Simulation summary

- InBr3 (C2/m): rVV10 conventional cell volume 505.7 Å³, number of formula units Z 4, volume per atom 31.61 Å³
- IrFe₂MnO₆ (No. 146): r2SCAN+U volume of the conventional unit cell (hexagonal axes, Z = 3) 316.2 Å³
- Co₉Fe₂InN₃ (No. 164): PBEsol cell volume (15 atoms) 154.3 Å³
- Zr₆N₇ (No. 63): r²SCAN conventional cell volume (52 atoms) 634.4 Å³
- SrSeO₃ (No. 11): PET-MAD-S 1.6 (machine-learned potential) unit cell volume (10 atoms) 153.2 Å³, volume per atom 15.32 Å³
- AlCo₂Ta₂As (No. 43): MACE-MPA-0 (machine-learned potential) conventional cell volume 752.2 Å³, number of formula units Z 8, volume per atom 15.67 Å³
- Ta6CSb (R-3): optB88-vdW cell volume (hexagonal axes, 24 atoms) 412.6 Å³
- GaCo₂Zr Heusler alloy: SOGGA conventional cell volume 211.9 Å³, number of atoms in the cell 16
- In2SbP (R3m): rev-vdW-DF2 volume of the conventional unit cell (hexagonal axes) 368.3 Å³, number of atoms in the cell 12
- half-Heusler BiPdCe: r²SCAN unit cell volume 323.4 Å³, number of formula units Z 4, volume per atom 26.95 Å³
- Mg₆LuNaS₈ (No. 166): HSE06 volume of the conventional unit cell (hexagonal axes, 48 atoms) 1085 Å³
- SnAl₂MgO₆ (No. 164): HSE06+D3 cell volume (10 atoms) 112.2 Å³